Calculated properties

Formula	Space group	Functional	Remark	Result
TaIBr4	#59	HSEsol	-	unit cell volume 505.9 Å³; number of atoms in the cell 12
cadmium metasilicate	#14	RPBE	-	unit cell volume (Z = 12) 828.0 Å³
AlGaS2Te	Cc	r²SCAN	-	unit cell volume (20 atoms) 518.3 Å³
zinc-blende AlP	F-43m	r²SCAN	-	unit cell volume 164.7 Å³; number of formula units Z 4
Sn2S3Te	#166	MACE-MPA-0+D3(BJ) (machine-learned potential)	-	unit cell volume (hexagonal axes) 898.9 Å³; number of formula units Z 6; volume per atom 24.97 Å³
lanthanum monogermanide	#63	r²SCAN	-	unit cell volume 430.7 Å³; number of atoms in the cell 16; volume per atom 26.92 Å³
Mg4ScAg	#123	AM05	-	unit cell volume 126.0 Å³; number of atoms in the cell 6; volume per atom 21.00 Å³
KNaO2	#194	r²SCAN	-	unit cell volume 122.2 Å³; number of formula units Z 2
Tl2ZnSe4	#82	r2SCAN+rVV10	-	unit cell volume (14 atoms) 386.0 Å³; volume per atom 27.57 Å³
TaSn2	I4/mcm	PBEsol	-	unit cell volume 261.5 Å³; number of atoms in the cell 12
WMo3S8	#187	PET-OMAD-S+D3(BJ) (machine-learned potential)	-	unit cell volume 196.1 Å³; number of formula units Z 1; volume per atom 16.34 Å³
CuTaO3	#12	PBEsol	-	unit cell volume 551.9 Å³; number of atoms in the cell 40
CoPt2Ni	#12	optPBE-vdW	-	unit cell volume (8 atoms) 109.1 Å³
Al6AsN5	#157	PBEsol	-	unit cell volume 143.3 Å³; number of atoms in the cell 12
FeV2S6	C2/m	rev-vdW-DF2	-	unit cell volume (18 atoms) 302.0 Å³
YN2	C2/c	BLYP	-	unit cell volume 160.0 Å³; number of atoms in the cell 12; volume per atom 13.33 Å³
IrBi2	#157	r²SCAN	-	unit cell volume (9 atoms) 238.7 Å³; volume per atom 26.52 Å³
CaIn2SnO6	#148	r²SCAN	-	unit cell volume (hexagonal axes, Z = 3) 433.2 Å³
TiPd2	#139	r²SCAN	-	unit cell volume (6 atoms) 91.44 Å³
silver antimony telluride	#166	HSEsol	-	unit cell volume (hexagonal axes, 12 atoms) 326.3 Å³
ordered Zn0.5Cd0.5PO3	#146	PBE+D3	-	unit cell volume (hexagonal axes) 428.5 Å³; number of atoms in the cell 30
cubic lithium sulfide	-	LDA	-	unit cell volume 172.6 Å³; number of atoms in the cell 12
TiZr2MoN4	#156	HSE06	doubtful	unit cell volume 87.75 Å³; number of formula units Z 1
AlInS3	#9	PET-OMat-S+D3(BJ) (machine-learned potential)	-	unit cell volume 523.8 Å³; number of formula units Z 4
ScCr2Zn	#5	r²SCAN	-	unit cell volume (24 atoms) 414.2 Å³
Ag2InAlS2Se2	#1	PBEsol	-	unit cell volume 190.6 Å³; number of formula units Z 1; volume per atom 23.82 Å³
Cs2AmCl6	#139	r2SCAN+rVV10	-	unit cell volume (18 atoms) 570.1 Å³
AlBCTe	#156	r2SCAN+rVV10	-	unit cell volume 60.84 Å³; number of formula units Z 1
Li3Ba2TaN4	#15	r²SCAN	-	unit cell volume 616.8 Å³; number of atoms in the cell 40
LuPaIr2	#14	PBEsol	-	unit cell volume 318.9 Å³; number of formula units Z 4; volume per atom 19.93 Å³
ordered Sn0.5Ge0.5	#216	r²SCAN	-	unit cell volume (8 atoms) 230.2 Å³; volume per atom 28.78 Å³
ZrGa2Si	#123	PBEsol	-	unit cell volume 65.78 Å³; number of atoms in the cell 4